First-principles data

formula & case & theory & density of states N(E) averaged over approximately EF ± 0.2 eV [states/eV per atom] \\
\hline
BiHfTe & 2D sheet & HSE06+D3(BJ) & 0.357 \\